Calculations on silver niobate (space group No. 26) with r2SCAN yield a shear modulus G of 47 GPa and an elastic modulus of 127 GPa. With r2SCAN, we obtain for hexagonal CsMgCl3 (space group P63/mmc) a shear modulus G of 8 GPa and an elastic modulus of 21 GPa.